{"formula": "tetragonal Pt5CrAs", "sg": "No. 123", "xc": "PBE", "total spin moment [μB/formula unit]": 3.25}
{"formula": "tetragonal NiPt2Cr", "sg": "No. 123", "xc": "HSE06", "total spin moment [μB/formula unit]": 4.79}
{"formula": "SrCuF4", "sg": "I41/a", "xc": "r²SCAN", "remark": "other calculations of this phase find no net moment", "total spin moment [μB/formula unit]": 1.00}
{"formula": "cubic MnSrBa2S6", "sg": "No. 225", "xc": "HSE06", "remark": "another spin order may be lower", "total spin moment [μB/formula unit]": 4.99}
{"formula": "Ra2GdWO6", "sg": "P63/mmc", "xc": "HSE06", "total spin moment [μB/formula unit]": 0.00}
{"formula": "MAX-phase GaMn2C", "xc": "r²SCAN", "total spin moment [μB/formula unit]": 0.00}
{"formula": "tetragonal IrGd5Sb4", "sg": "No. 87", "xc": "r2SCAN+rVV10", "remark": "the magnetic order is undecided", "total spin moment [μB/formula unit]": 7.01}
{"formula": "hexagonal CaKAs", "sg": "No. 187", "xc": "r²SCAN", "total spin moment [μB/formula unit]": 0.00}
{"formula": "Ag3VO4", "sg": "I-42d", "xc": "r²SCAN", "total spin moment [μB/formula unit]": 0.00}
{"formula": "orthorhombic TiLi2N2", "sg": "No. 51", "xc": "HSE06", "total spin moment [μB/formula unit]": 0.00}
{"formula": "monoclinic Al4Ge3O12", "sg": "No. 12", "xc": "HSE06", "total spin moment [μB/formula unit]": 0.00}
{"formula": "cubic CuMgP", "sg": "No. 216", "xc": "r²SCAN", "total spin moment [μB/formula unit]": 0.00}
{"formula": "TiZn", "sg": "P4/mmm", "xc": "r2SCAN+rVV10", "total spin moment [μB/formula unit]": 0.00}
{"formula": "orthorhombic Ga3Hf10Sb3", "sg": "No. 42", "xc": "r²SCAN", "total spin moment [μB/formula unit]": 0.00}
{"formula": "triclinic TaLaSrO4F2", "sg": "No. 2", "xc": "r²SCAN", "total spin moment [μB/formula unit]": 0.00}
{"formula": "T′-samarium cuprate", "xc": "r²SCAN", "remark": "4f moments left out", "total spin moment [μB/formula unit]": 0.00}